parkerite-type Rh3Bi2S2, mobile holes (h⁺) | r²SCAN with spin–orbit coupling (remark: The undoped crystal's own electrons and holes change the coefficient by 10 μV/K or more up to 10²¹ per cm³ at 300 K, up to 10²¹ at 600 K and up to 10²¹ at 900 K, and the second set's often at heavier doping and lower temperature too. Those values, of which some even have their sign reversed, hang on the overlap, and on giving electrons and holes the same relaxation time. r2SCAN can close a real gap) | peak thermoelectric power factor per relaxation time at 300 K 0.22 ×10¹⁰ W/(m K² s) | peak thermoelectric power factor per relaxation time at 600 K 0.15 ×10¹⁰ W/(m K² s) | peak thermoelectric power factor per relaxation time at 900 K 0.0066 ×10¹⁰ W/(m K² s)
amorphous Ge43Se40Te17 | r²SCAN+rVV10 (remark: a learned potential made the glass; this method failed its lab check; its conductivities tend to be low) | κAF at 600 K 0.164 W m-1 K-1